With HSE06 hybrid DFT, we obtain for LiY2CuTe4 in Pmc21 a calculated lowest direct bandgap of 1.68 eV.

With r2SCAN+rVV10, we obtain for Rb3K5Be8O12 in P1 a calculated lowest direct bandgap of 3.78 eV.

With HSE06 hybrid DFT, we obtain for rhombohedral Ca5O9 in R-3m a calculated lowest direct bandgap of 4.60 eV, a mass per unit volume of 2.95 g cm⁻³ and a ΔE vs. competing phases of 108 meV per atom.

Calculations on LiAu(IO3)4 in P-1 with HSE06 hybrid DFT yield a calculated lowest direct bandgap of 3.06 eV.

With r2SCAN+U, we obtain for ZnNi3O6 in R3 a calculated lowest direct bandgap of 1.14 eV.

With r2SCAN+U, we obtain for tetragonal Co2LuKO5 in P4/mmm a calculated lowest direct bandgap of 0.78 eV.

Calculations on rhombohedral BiYBa2O6 in R-3 with HSE06 hybrid DFT yield a calculated lowest direct bandgap of 3.80 eV.

Calculations on orthorhombic Be3CuBS5 in C2221 with HSE06 hybrid DFT yield a calculated lowest direct bandgap of 3.53 eV.

Calculations on AgO in P21/c with HSE06 hybrid DFT yield a calculated lowest direct bandgap of 1.35 eV and a mass per unit volume of 7.35 g cm⁻³. In experiments on AgO (P21/c), the density is 7.483 g/cm³ (298 K).

Calculations on triclinic BaI4 in P-1 with HSE06 hybrid DFT yield a calculated lowest direct bandgap of 2.31 eV.

With HSE06 hybrid DFT, we obtain for cubic antiperovskite Na3HSe a calculated lowest direct bandgap of 4.06 eV.

With r2SCAN meta-GGA, we obtain for rocksalt zinc(II) oxide in Fm-3m a calculated lowest direct bandgap of 3.01 eV. Measurements on ZnO (P63mc) find a band gap of 3.2 eV (bulk).

Calculations on HgIr2S4 in Fd-3m with HSE06 hybrid DFT yield a calculated lowest direct bandgap of 2.00 eV.

Calculations on monoclinic iridium diphosphide (IrP2) in P21/c with HSE06 hybrid DFT yield a calculated lowest direct bandgap of 2.12 eV.

With HSE06 hybrid DFT, we obtain for rhombohedral ordered CoAs0.75P2.25 in R3 a calculated lowest direct bandgap of 0.70 eV.

Calculations on KMnCl3 in Imma with HSE06 hybrid DFT yield a calculated lowest direct bandgap of 5.63 eV.

With HSE06 hybrid DFT, we obtain for monoclinic CdHg2Tl2Te4 in Cc a calculated lowest direct bandgap of 1.08 eV.

Calculations on tetragonal AlCuLi2P2 in I-42d with HSE06 hybrid DFT yield a calculated lowest direct bandgap of 1.56 eV.

With r2SCAN+U, we obtain for MnGeF8 in C2/m a calculated lowest direct bandgap of 2.11 eV.

With HSE06 hybrid DFT, we obtain for Mg2VN3 in Cc a calculated lowest direct bandgap of 2.81 eV.

With HSE06 hybrid DFT, we obtain for K4CdP2 in R-3m a calculated lowest direct bandgap of 1.54 eV, a mass per unit volume of 2.15 g cm⁻³ and a ΔE vs. competing phases of -72 meV per atom.

With GGA-PBE, we obtain for tetragonal potassium hexachlorohafnate (K2HfCl6) in P4/mnc a calculated lowest direct bandgap of 4.20 eV.

Calculations on tetragonal Cu4CaSrO4 in I-4m2 (no spin) with r2SCAN meta-GGA yield a calculated lowest direct bandgap of 1.89 eV.

With HSE06 hybrid DFT, we obtain for brucite-type iron(II) hydroxide a calculated lowest direct bandgap of 2.96 eV.